First-principles data

According to PBEsol, quasi-harmonic to first order, at constant pressure, with the electrons' part, if any, hexagonal MoAl5 in P6322 has an isobaric heat capacity C_p at 300 K (PBEsol) of 134.4 J/(mol K).